Computed values

Crystal  Space group  Case  Method  Remark  Result  experimental value
Li2PbThS4  P2/m  -  DFT (r2SCAN)  -  ΔH_f -1.54 eV atom⁻¹  -
ScRu2Sb  Fm-3m  -  DFT (PBEsol)  -  volume 15.7 Å^3/atom  -
Y4Pt3Ga  Pmm2  -  DFT (r2SCAN)  -  ε″ (interband, 3 eV) 11; ε″ (interband, 5 eV) 8.5  -
GdZnTl  P63/mmc  -  DFT (r2SCAN)  -  average QTAIM charge of Gd 1.42 e; average QTAIM charge of Zn -0.31 e; average QTAIM charge of Tl -1.11 e  -
Fe7Al8  P4/mmm  -  DFT (r2SCAN)  -  ΔH_f -0.19 eV atom⁻¹  -
SrZrPI  R3m  (11-20) surface, 6.1 Å film  DFT (LDA)  -  computed band gap 0.00 eV  -
TlPuH2Br8  P-1  -  r2SCAN+rVV10  -  B/G 2.65; longitudinal acoustic velocity 1.85 km/s; sound velocity v_T (shear mode) 0.93 km/s; average sound velocity 1.04 km/s; Θ_D 98 K; minimal lattice thermal conductivity (k_min) 0.21 W/(m K)  -
HfO2 (hafnium oxide)  Pca2_1  Zr–Sc complex (Zr_Hf–Sc_Hf)  DFT (r2SCAN)  the host may rearrange around Sc_Hf(+1)  E_bind (positive = bound) for Sc_Hf^{•} + Zr_Hf^{×} ⇌ (Sc_Hf-Zr_Hf)^{•} -0.04 eV  -
Y2CoTiO6  P2_1/c  -  r2SCAN+U  -  hole mass 5° off the ab-plane normal 2.9 m_0; hole effective mass along the b axis 11 m_0; effective mass of holes at 5° to the a-axis 14 m_0  -
PtS2 (platinum disulfide)  R-3m  Pt self-interstitial, at the defect's most favorable μ limit  r2SCAN+rVV10 with HSE06 band edges  -  ΔE_f(q = +2) with the Fermi energy at the VBM -0.04 eV; ΔE_f(q = +1) with the Fermi energy at the VBM 0.85 eV; ΔE_f(q = 0) with the Fermi energy at the VBM 2.02 eV; ΔE_f(q = -1) with the Fermi energy at the VBM 4.19 eV  -
ordered Zr0.5Ti0.5Si  Amm2  -  DFT (LDA)  -  DOS within ~0.4 eV of E_F 0.394 states/eV per atom; ΔE_mix vs. Cmcm ZrSi and Cmcm TiSi 44.32 meV/atom  -
MnNi5Cu6  Immm  -  DFT (PBEsol)  -  DOS within ~0.4 eV of E_F 1.020 states/eV per atom; spin polarization near the Fermi level -14.63 %; highest spin magnetic moment among all atomic sites 3.387 Bohr magnetons  -
In0.3125Ga0.6875As/In0.3125Al0.6875As on In0.25Ga0.75As(001)  -  -  HSE06 + spin-orbit coupling  -  conduction band offset ΔE_c (positive if lower in In0.3125Ga0.6875As) 0.745 eV; valence band offset ΔE_v (positive if lower in In0.3125Al0.6875As) 0.348 eV; computed band gap E_g of In0.3125Ga0.6875As 0.809 eV; computed band gap E_g of In0.3125Al0.6875As 1.90 eV  -
C20H12FeN8Pt  P-1  -  r2SCAN+rVV10  -  average QTAIM charge of Fe 1.42 e; average QTAIM charge of Pt 0.62 e; average QTAIM charge of C 0.28 e; average QTAIM charge of N -1.08 e; average QTAIM charge of H 0.09 e  -
MgCd(AsO4)F  C2/c  -  DFT (r2SCAN)  -  EFG V_zz (As) -1.41 ×10²¹ V/m²; η of the EFG at As 0.79; magnitude of the As quadrupole coupling constant 10.6 MHz; highest pure quadrupole resonance frequency of arsenic 5.85 MHz; EFG V_zz (F) -5.35 ×10²¹ V/m²; η of the EFG at F 0.32  -
Bi2O3  P21/c  -  hybrid DFT (HSE06)  -  electronic contribution to the dielectric constant 5.40; n 2.32; double refraction 0.128; reflectance in the transparent region below the gap 0.159; electronic contribution to the polarizability 12.0 Å³ per formula unit  Bi2O3 (monoclinic, P21/c): refractive index 2.45 (at 589 nm, only one index listed)
MnAl12  Im-3  Cd on the Al site, 1 of 24 replaced  DFT (LDA)  -  DOS within ~0.4 eV of E_F 0.322 states/eV per atom  -
PtAu2Al  I4/mcm  -  BEEF-vdW  -  ΔH_f -0.32 eV atom⁻¹  -
SrTaO2N (strontium tantalum oxynitride)  Cc  T = 300 K  DFT (r2SCAN)  -  50% quantile of the κ_L-weighted phonon frequency distribution for a 100 nm grain size 129 1/cm; 90% quantile of the κ_L-weighted phonon frequency distribution for a 100 nm grain size 398 1/cm  -
pyrite-type MgSe2  Pa-3  S on the Se site  r2SCAN with HSE06 band edges  -  0–0 transition energy for hole capture starting from charge state -1 2.13 eV; relaxation energy for hole capture in charge state -1 1.01 eV; mean phonon energy of the q → q + 1 hole-capture transition with q = -1 23 meV; lower limit on the Huang–Rhys factor for hole capture by a center of charge -1 44.3; classical energy barrier for hole capture by multiphonon emission at charge -1 0.31 eV; vertical emission energy for radiative hole capture by the -1 state 1.11 eV  -
Li2Cd2BrCl5  P1  -  DFT (PBEsol)  -  CBM effective mass 0.39 m_0  -
Mg2NiRuGe2  Ibam  -  hybrid DFT (HSE06)  -  computed band gap 0.00 eV  -
Ba3P3O10Br  P212121  -  DFT (r2SCAN)  -  ΔH_f -2.91 eV atom⁻¹  -
SrMgF4 (strontium magnesium fluoride)  P2_1/c  -  DFT (r2SCAN)  -  CB effective mass m_e* at 13° from the a* direction 0.52 m_0; electron effective mass along [010] 0.56 m_0; electron effective mass along a direction 13° from [001] 0.58 m_0  -
AuIr5S8  F-43m  -  DFT (r2SCAN)  -  Au-5d N(E_F) per eV per Au atom 0.23; Ir-5d N(E_F) per eV per Ir atom 0.47; S-3p N(E_F) per eV per S atom 0.32  -
Ca2AlO4  I4/mmm  -  r2SCAN+rVV10  -  G 68 GPa; elastic modulus 177 GPa  -
berndtite (tin disulfide)  P-3m1  N on the S site  hybrid DFT (HSE06)  -  (+1/+3) thermodynamic transition level above the valence band edge 0.87 eV; (+1/+3) thermodynamic transition level below the conduction band edge 1.53 eV; (0/+1) thermodynamic transition level above the valence band edge 1.05 eV; donor ionization energy (0/+1) 1.35 eV; acceptor ionization energy (-1/0) 1.29 eV; (-1/0) thermodynamic transition level below the conduction band edge 1.11 eV  -
LaCuSe2  P2_1/c  Cu on the La site, at the defect's most favorable μ limit  r2SCAN with HSE06 band edges  -  defect formation energy at mid-gap 0.97 eV  -
V5Ge2B  I4/mcm  -  DFT (r2SCAN)  -  shortest B–B distance 2.25 Å; shortest V–V distance 2.25 Å; nearest-neighbour bond length d(V–B) 2.30 Å; nearest-neighbour bond length d(V–Ge) 2.49 Å  -
SrMgGe2O6  C2/c  -  DFT (r2SCAN)  -  energy separation between the two highest valence bands 0.07 eV  -
BaSrAuSi3  Fmmm  -  DFT (r2SCAN)  -  shortest Si–Si distance 2.35 Å; nearest-neighbour bond length d(Au–Si) 2.47 Å; nearest-neighbour bond length d(Sr–Si) 3.37 Å; nearest-neighbour bond length d(Ba–Au) 3.45 Å  -
Ca2GaSi2  C2/m  -  DFT (r2SCAN)  -  ε″ (interband, 0.5 eV) 25; ε″ (interband, 0.75 eV) 27; ε″ (interband, 1 eV) 19; ε″ (interband, 1.25 eV) 12; ε″ (interband, 1.5 eV) 11; ε″ (interband, 2 eV) 11  -